Cl2 Li5 N1 in R-3m, no. 166, 300 K
functional: r2SCAN meta-GGA
cubic-to-harmonic force ratio in percent at classical thermal displacements: 22
four-phonon share of heat-carrying phonon scattering in per cent: 18
coherences' conductivity κC as a percentage of total lattice thermal conductivity: 19

Mn1 O8 P2 Sr1 in P-3, no. 147, 300 K
functional: r2SCAN+U
cubic-to-harmonic force ratio in percent at classical thermal displacements: 14
four-phonon share of heat-carrying phonon scattering in per cent: 17
coherences' conductivity κC as a percentage of total lattice thermal conductivity: 15

potassium sodium tungsten oxide (KNa3WO5) in C2/m, no. 12, 300 K
functional: r2SCAN meta-GGA
cubic-to-harmonic force ratio in percent at classical thermal displacements: 19
four-phonon share of heat-carrying phonon scattering in per cent: 17
coherences' conductivity κC as a percentage of total lattice thermal conductivity: 16

half-Heusler NbCoGe, 300 K
functional: r2SCAN meta-GGA
cubic-to-harmonic force ratio in percent at classical thermal displacements: 11
four-phonon share of heat-carrying phonon scattering in per cent: 4
coherences' conductivity κC as a percentage of total lattice thermal conductivity: 0.00

cesium manganese selenide (Cs2Mn3Se4) in Ibam, no. 72, 300 K
functional: r2SCAN+rVV10
cubic-to-harmonic force ratio in percent at classical thermal displacements: 24
four-phonon share of heat-carrying phonon scattering in per cent: 14
coherences' conductivity κC as a percentage of total lattice thermal conductivity: 8

zirconium tetrafluoride (ZrF4) in P-1, no. 2, 300 K
functional: r2SCAN meta-GGA
cubic-to-harmonic force ratio in percent at classical thermal displacements: 15
four-phonon share of heat-carrying phonon scattering in per cent: 12
coherences' conductivity κC as a percentage of total lattice thermal conductivity: 20

Ga3AsTeSe2 in Cm, at 300 K
functional: r2SCAN+rVV10
cubic-to-harmonic force ratio in percent at classical thermal displacements: 17
four-phonon share of heat-carrying phonon scattering in per cent: 17
coherences' conductivity κC as a percentage of total lattice thermal conductivity: 1

titanium iron nickel antimonide (Ti2FeNiSb2) in R3m, no. 160, 600 K
functional: r2SCAN meta-GGA
cubic-to-harmonic force ratio in percent at classical thermal displacements: 19
four-phonon share of heat-carrying phonon scattering in per cent: 5
coherences' conductivity κC as a percentage of total lattice thermal conductivity: 2